Task: estimate the DFT-PBEsol result for tetragonal Fe-Co-Ni compound Fe$_2$Co$_5$Ni (P4/mmm) (remark: another spin order may be lower).
Answer: magnetic moment per formula unit 13.37 μB

Q: What does DFT-r2SCAN give for tetragonal thallium gold sulfide TlAuS (P4$_2$/nmc)?
A: The magnetic moment per formula unit is 0.00 μB.